Calculated properties

CePdAl3 in I4mm by DFT-r2SCAN → average volume of cerium atoms by Bader partitioning 22.0 Å³, average volume of palladium atoms by Bader partitioning 31.9 Å³, average volume of aluminum atoms by Bader partitioning 15.2 Å³
Pr3Rh4Pb13 in Pm-3n, No. 223 by DFT-r2SCAN → average volume of praseodymium atoms by Bader partitioning 23.1 Å³, average volume of rhodium atoms by Bader partitioning 20.9 Å³, average volume of lead atoms by Bader partitioning 27.7 Å³
Ti2CrCo in Fm-3m, No. 225 by DFT-r2SCAN → average volume of titanium atoms by Bader partitioning 10.8 Å³, average volume of chromium atoms by Bader partitioning 16.6 Å³, average volume of cobalt atoms by Bader partitioning 18.1 Å³
LaRh3C in Pm-3m, No. 221 by DFT-r2SCAN → average volume of lanthanum atoms by Bader partitioning 17.9 Å³, average volume of rhodium atoms by Bader partitioning 16.6 Å³, average volume of carbon atoms by Bader partitioning 8.3 Å³
Ba3Pt2Zn4 in C2/m by DFT-r2SCAN → average volume of barium atoms by Bader partitioning 28.5 Å³, average volume of platinum atoms by Bader partitioning 30.9 Å³, average volume of zinc atoms by Bader partitioning 22.1 Å³
Ni3AuN in Pm-3m by DFT-r2SCAN → average volume of nickel atoms by Bader partitioning 9.5 Å³, average volume of gold atoms by Bader partitioning 18.4 Å³, average volume of nitrogen atoms by Bader partitioning 7.9 Å³
CaAgSeF in P4/nmm by DFT-r2SCAN → average volume of silver atoms by Bader partitioning 18.4 Å³, average volume of calcium atoms by Bader partitioning 12.8 Å³, average volume of selenium atoms by Bader partitioning 29.0 Å³, average volume of fluorine atoms by Bader partitioning 13.3 Å³
Y3Pd2In4 in P-6, No. 174 by DFT-r2SCAN → average volume of yttrium atoms by Bader partitioning 16.6 Å³, average volume of palladium atoms by Bader partitioning 25.1 Å³, average volume of indium atoms by Bader partitioning 26.4 Å³
NaMgCrF6 in P-31c, No. 163 by r2SCAN+U → average volume of sodium atoms by Bader partitioning 8.4 Å³, average volume of magnesium atoms by Bader partitioning 4.5 Å³, average volume of chromium atoms by Bader partitioning 7.5 Å³, average volume of fluorine atoms by Bader partitioning 15.2 Å³
BaNiS2 in Cmcm by DFT-r2SCAN → average volume of barium atoms by Bader partitioning 26.8 Å³, average volume of nickel atoms by Bader partitioning 14.9 Å³, average volume of sulfur atoms by Bader partitioning 27.1 Å³
Ba2SrNpS6 in P21/c, No. 14 by r2SCAN+rVV10 → average volume of barium atoms by Bader partitioning 27.6 Å³, average volume of strontium atoms by Bader partitioning 18.1 Å³, average volume of neptunium atoms by Bader partitioning 17.0 Å³, average volume of sulfur atoms by Bader partitioning 32.2 Å³
Sc4AuZnGa2 in R-3m, No. 166 by DFT-r2SCAN → average volume of scandium atoms by Bader partitioning 11.9 Å³, average volume of gold atoms by Bader partitioning 29.2 Å³, average volume of zinc atoms by Bader partitioning 22.9 Å³, average volume of gallium atoms by Bader partitioning 25.7 Å³
Sc3AsP in Pmmn, No. 59 by DFT-r2SCAN → average volume of scandium atoms by Bader partitioning 12.8 Å³, average volume of arsenic atoms by Bader partitioning 32.8 Å³, average volume of phosphorus atoms by Bader partitioning 28.7 Å³
YNi2Ga in Pmma, No. 51 by DFT-r2SCAN → average volume of yttrium atoms by Bader partitioning 15.4 Å³, average volume of nickel atoms by Bader partitioning 14.0 Å³, average volume of gallium atoms by Bader partitioning 20.7 Å³
SrBiSe3 in C2/m, No. 12 by r2SCAN+rVV10 → average volume of strontium atoms by Bader partitioning 21.8 Å³, average volume of bismuth atoms by Bader partitioning 25.4 Å³, average volume of selenium atoms by Bader partitioning 37.1 Å³
ZnPSeS2 in C2/m, No. 12 by r2SCAN+rVV10 → average volume of zinc atoms by Bader partitioning 11.7 Å³, average volume of phosphorus atoms by Bader partitioning 12.0 Å³, average volume of selenium atoms by Bader partitioning 28.4 Å³, average volume of sulfur atoms by Bader partitioning 26.5 Å³
LaMg4In15 in P4/mmm by DFT-r2SCAN → average volume of lanthanum atoms by Bader partitioning 23.7 Å³, average volume of magnesium atoms by Bader partitioning 8.4 Å³, average volume of indium atoms by Bader partitioning 29.3 Å³
Y5NiIr4 in P4/mmm by DFT-r2SCAN → average volume of yttrium atoms by Bader partitioning 14.0 Å³, average volume of nickel atoms by Bader partitioning 22.1 Å³, average volume of iridium atoms by Bader partitioning 26.4 Å³
ordered Zr0.5Ti0.5C in R-3m, No. 166 by DFT-r2SCAN → average volume of zirconium atoms by Bader partitioning 11.1 Å³, average volume of titanium atoms by Bader partitioning 8.2 Å³, average volume of carbon atoms by Bader partitioning 13.6 Å³
Ti5Ta2Nb5 in C2/m by DFT-r2SCAN → average volume of titanium atoms by Bader partitioning 12.7 Å³, average volume of tantalum atoms by Bader partitioning 21.4 Å³, average volume of niobium atoms by Bader partitioning 21.2 Å³
Ra5HO4 in C2/m by DFT-r2SCAN → average volume of radium atoms by Bader partitioning 30.4 Å³, average volume of oxygen atoms by Bader partitioning 17.7 Å³, average volume of hydrogen atoms by Bader partitioning 13.9 Å³
NaYbAsS4 in Ama2 by DFT-r2SCAN → average volume of sodium atoms by Bader partitioning 9.6 Å³, average volume of ytterbium atoms by Bader partitioning 16.8 Å³, average volume of arsenic atoms by Bader partitioning 14.2 Å³, average volume of sulfur atoms by Bader partitioning 29.6 Å³
Ti2O(PO4)2·H2O in P21 by DFT-r2SCAN → average volume of titanium atoms by Bader partitioning 7.0 Å³, average volume of hydrogen atoms by Bader partitioning 1.9 Å³, average volume of phosphorus atoms by Bader partitioning 2.7 Å³, average volume of oxygen atoms by Bader partitioning 14.9 Å³
CaPdF5 in C2/c, No. 15 by DFT-r2SCAN → average volume of calcium atoms by Bader partitioning 12.0 Å³, average volume of palladium atoms by Bader partitioning 12.4 Å³, average volume of fluorine atoms by Bader partitioning 16.1 Å³